Computed values

| Crystal | Symmetry | Method | Remark | Total magnetic moment per formula unit [μB] |
|---|---|---|---|---|
| tetragonal HfFe2Pt5 | No. 139 | r2SCAN | - | 7.67 |
| hexagonal BaHgIn | No. 194 | r2SCAN | - | 0.00 |
| hexagonal Mg2IrSi | No. 194 | r2SCAN | - | 0.00 |
| hexagonal sodium bismuthide | No. 194 | r2SCAN | - | 0.00 |
| trigonal InSb4Te7 | No. 164 | r2SCAN | - | 0.00 |
| tetragonal SrCaRu2O6 | No. 121 | PBEsol | another spin order may be lower | 3.10 |
| orthorhombic Sc2B3C | No. 51 | r2SCAN | - | 0.00 |
| hexagonal Ni3GaSn2 | No. 191 | r2SCAN | - | 0.00 |
| rhombohedral Fe2O3 (iron(III) oxide) | No. 167 | WC | other calculations of this phase find no net moment | 2.0 |
| Li3CuO3 | P42/mnm | r2SCAN+U | - | 0.00 |
| monoclinic Cd2Sn2SbAs3 | No. 5 | r2SCAN+rVV10 | - | 0.00 |
| monoclinic In2Se5 | No. 12 | rev-vdW-DF2 | - | 0.00 |
| HfVPt2S8 | P2/m | rev-vdW-DF2 | another spin order may be lower | 1.03 |
| monoclinic CsAlTe3 | No. 14 | r2SCAN | - | 0.00 |
| orthorhombic NiMo2O7 | No. 60 | r2SCAN+U+rVV10 | the magnetic order is undecided | 2.0 |
| wurtzite-derived Mg2SbN3 | No. 36 | r2SCAN+rVV10 | - | 0.00 |
| perovskite LaNiO3 | No. 167 | PBE+U | - | 1.0 |
| WCo7 | Fm-3m | v2-sregTM | - | 8.32 |
| monoclinic GdTaO4 (gadolinium tantalate) | No. 13 | PBE+U | other calculations of this phase find no net moment | 7.00 |
| Yb2MoN4 | Pnma | r2SCAN | the magnetic order is undecided | 0.00 |
| monoclinic CuMgFeTiO5 | No. 4 | r2SCAN+U | - | 0.00 |
| hexagonal SrNb3O6 | No. 182 | r2SCAN | - | 0.00 |
| tetragonal MgGa2SiN4 | No. 121 | HSE06+D3 | - | 0.00 |
| trigonal CrVBi2 | No. 164 | SCAN | another spin order may be lower | 5.00 |
| K3SnO3(NH2) | P-1 | r2SCAN | - | 0.00 |
| monoclinic Ti4GaAlC3 | No. 10 | r2SCAN | - | 0.00 |
| Cs2H(SH) | I4/m | r2SCAN+rVV10 | - | 0.00 |
| tetragonal CsCuF3 | No. 127 | PBEsol+D3 | - | 0.1 |
| tetragonal Ra2HfO4 | No. 139 | r2SCAN | - | 0.00 |
| orthorhombic Fe2CoPtB2 | No. 42 | PBE | another spin order may be lower | 5.03 |
| rhombohedral InSe (indium monoselenide) | No. 160 | HSE06+D3 | - | 0.00 |
| rhombohedral YAg7Al6O14 | No. 148 | r2SCAN | - | 0.00 |